Simulation summary

Calculations on CrB-type YGe [Cmcm] with DFT (LDA) yield a volume of the unit cell of 172.6 Å³ and a number of atoms in the cell of 8.
With DFT-HSE06, we obtain for Mg3PCl3 [Pm] a volume of the unit cell of 194.5 Å³ and a number of formula units Z of 1.
Calculations on TaSi2C3 [P63mc] with DFT-PBEsol yield a volume of the unit cell of 138.5 Å³ and a number of atoms in the cell of 12.
With r²SCANh, we obtain for tetragonal PbTiO3 [P4mm] a volume of the unit cell of 65.90 Å³, a number of formula units Z of 1 and a volume per atom of 13.18 Å³.
With DFT-r2SCAN, we obtain for Pb [Im-3m] a volume of the unit cell (2 atoms) of 61.33 Å³ and a volume per atom of 30.66 Å³.
With DFT (LDA), we obtain for Ti3ZnAl3Si2 [P-62m] a volume of the unit cell (Z = 1) of 129.5 Å³.
With GFN1-xTB (tight binding), we obtain for NbWMo2S8 [Pmm2] a volume of the unit cell (Z = 1) of 205.3 Å³ and a volume per atom of 17.11 Å³.
With DFT (LDA), we obtain for MgVO3 [Cmcm] a volume of the unit cell of 272.6 Å³ and a number of formula units Z of 4.
Calculations on Rb5GdO4 [P2_1/m] with DFT-r2SCAN yield a volume of the unit cell (20 atoms) of 462.6 Å³ and a volume per atom of 23.13 Å³.
With DFT (LDA), we obtain for fluorite-type Al2Cu [Fm-3m] a volume of the unit cell (12 atoms) of 182.8 Å³.
Calculations on Cs3Lu7Se12 [Pnnm] with r²SCAN+rVV10 yield a volume of the unit cell (Z = 2) of 1297 Å³ and a volume per atom of 29.48 Å³.
With DFT-r2SCAN, we obtain for enargite-type Cu3PS4 a volume of the unit cell of 273.9 Å³ and a number of atoms in the cell of 16.
Calculations on B2 ZnAu with DFT-PBEsol yield a volume of the unit cell (Z = 1) of 30.59 Å³ and a volume per atom of 15.30 Å³.
Calculations on Cu3Zn [P4/mmm] with DFT-HSE06 yield a volume of the unit cell (Z = 1) of 50.07 Å³.
With DFT-PBEsol, we obtain for In4AsP2Te [Cmmm] a volume of the unit cell (Z = 2) of 367.5 Å³ and a volume per atom of 22.97 Å³.
With DFT-r2SCAN, we obtain for Cu3Au-type NiPt3 a volume of the unit cell (Z = 1) of 57.18 Å³ and a volume per atom of 14.29 Å³.
Calculations on BaB5C [P4mm] with DFT-PBE yield a volume of the unit cell of 72.66 Å³, a number of formula units Z of 1 and a volume per atom of 10.38 Å³.
Calculations on CsPbCl3 [I4/mcm] with DFT-HSE06 yield a volume of the unit cell of 721.9 Å³ and a number of atoms in the cell of 20.
Calculations on Heusler ScPd2Al with DFT-r2SCAN yield a volume of the unit cell (Z = 4) of 255.2 Å³ and a volume per atom of 15.95 Å³.
Calculations on LiAlSe2 [P-4m2] with vdW-DF-C09 yield a volume of the unit cell (4 atoms) of 91.71 Å³.
Calculations on GeSc2STe3 [R3m] with rev-vdW-DF2 yield a volume of the unit cell (hexagonal axes, 21 atoms) of 561.2 Å³.
Calculations on VS2 [R-3m] with DFT (LDA) yield a volume of the unit cell (hexagonal axes) of 145.1 Å³ and a number of formula units Z of 3.
Calculations on WSi [P4/nmm] with DFT-PBEsol yield a volume of the unit cell of 55.62 Å³, a number of formula units Z of 2 and a volume per atom of 13.90 Å³.
Calculations on Mg5Ag6Pb [Immm] with HISS yield a volume of the unit cell of 462.1 Å³ and a number of atoms in the cell of 24.
With vdW-DF3-opt1, we obtain for Ca2Mg2AsTe2Cl [Imm2] a volume of the unit cell (Z = 2) of 425.2 Å³.
Calculations on Nb2CrMn3Ni6 [C2/m] with DFT-r2SCAN (remark: doubtful) yield a volume of the unit cell of 303.2 Å³ and a number of formula units Z of 2.
Calculations on CsAgBr3 [I4/mmm] with r²SCAN+rVV10 yield a volume of the unit cell (20 atoms) of 622.0 Å³.
Calculations on cubic perovskite CsCdF3 [Pm-3m] with CHGNet 0.3.0+D3(BJ) (machine-learned potential) yield a volume of the unit cell of 92.70 Å³ and a number of formula units Z of 1.
Calculations on ordered Zr0.25Ti0.75N [I4/mmm] with DFT-r2SCAN yield a volume of the unit cell of 163.5 Å³, a number of atoms in the cell of 16 and a volume per atom of 10.22 Å³.
With DFT-r2SCAN, we obtain for Rb2UO4 [I4/mmm] a volume of the unit cell of 265.3 Å³ and a number of atoms in the cell of 14.
Calculations on CoO2 [Pnnm] with r²SCAN+U yield a volume of the unit cell (6 atoms) of 50.10 Å³.
Calculations on Cd5BeSSe5 [P3m1] with DFT-r2SCAN yield a volume of the unit cell of 318.0 Å³ and a number of formula units Z of 1.